First-principles data

- quartz-type GeO2, N at the O position (N(O)): HSE (remark: shallow levels aren't counted) lowest stable charge -1 e
- wurtzite AlN, C–Mg complex (C(N)–Mg(Al)): HSE (remark: shallow levels aren't counted) lowest stable charge -2 e